## La3Ru (Pnma, orthorhombic)
r²SCAN results
E_hull: 25 meV/atom
cohesive energy of the solid: 4.77 eV atom⁻¹
total DOS at the Fermi energy: 1.04 per eV per atom
band value of the electronic specific heat coefficient: 9.80 mJ/(mol K²)
mass density: 6.90 g/cc